Simulation summary

We ran r²SCAN on a neutral Sn vacancy in Ba2ZrSnO6 [Fm-3m] (Sn-rich) and found that its net magnetic moment change Δμ is 0.0 μB.
When a neutral V vacancy in Ni3V2O8 [Cmce] (V-rich) is calculated with r2SCAN+U, the net magnetic moment change Δμ is -1 μB.
We ran r²SCAN on a neutral missing Si atom in Y₂Si₃O₃N₄ melilite (4e site (0.36, 0.86, 0.05), under Si-rich conditions) and found that its net magnetic moment change Δμ is 0.0 μB.